Calculated properties

| crystal | symmetry | theory | remark | result |
|---|---|---|---|---|
| LiNi2SbTe2 | P63/mmc | r²SCAN | - | bulk modulus B0 56 GPa |
| vanadium tantalum niobium nitride (VTaNbN₃) | P3m1 | PBEsol | - | volume 10 A^3/atom |
| intermetallic YAu₃ | Pm-3n | r²SCAN | - | CIE L* 78; CIELAB a* 3; yellowness (b*) 0.00; metric chroma C*ab 3 |
| C15b Laves phase MgCu₄Sn | - | r²SCAN | - | ρ(300 K) 10 μΩ cm |
| Pnma HfSi(110) on Fm-3m HgPo(110) | - | r2SCAN+rVV10 | - | separation work 1.71 J/m^2; shortest nearest-neighbour distance across the interface 2.69 Å |
| C₅H₃AgN₆ | P2₁/c | r2SCAN+rVV10 | - | calculated Eg 1.4 eV |
| nickel germanide | P4/nmm | r²SCAN | - | imaginary part of the interband dielectric function at 3 eV 17; imaginary part of the interband dielectric function at 5 eV 13 |
| intermetallic Ti₃Rh₂Pt | Cmmm | r²SCAN | - | mean Bader atomic volume of titanium 9.7 Å³; mean Bader atomic volume of rhodium 19.4 Å³; mean Bader atomic volume of platinum 21.8 Å³ |
| palladium dioxide | P6₃mc | r2SCAN+rVV10 | - | mean Bader charge on palladium atoms 1.49 e; mean Bader charge on oxygen atoms -0.74 e |
| scandium titanium zinc nitride (ScTi₂ZnN) | P4/mmm | r²SCAN | - | maximum integrated spin magnetization within an atomic sphere 0.22 Bohr magnetons |
| Y₂Lu₂As₂SbBi | P2/m | PET-OMat-S (machine-learned potential) | - | isotropic shear modulus μ (Hill approximation) 38.02 GPa; aggregate Young's modulus Y (VRH) 95.59 GPa; Γ-point frequency of the computational cell's topmost phonon branch 185.3 1/cm; ΔE_mix vs. P2/m Lu₄As₂SbBi and P2/m Y₄As₂SbBi 5.105 meV/atom; VRH Poisson's ratio 0.257; speed of sound (longitudinal, polycrystalline) 3.863 km/s |
| lead(110) [Fm-3m]/ZrGeTe₄(010) [Cmc2₁] junction | - | r2SCAN+rVV10 | this method failed a lab check: work of separation | separation work 0.453 J/m^2 |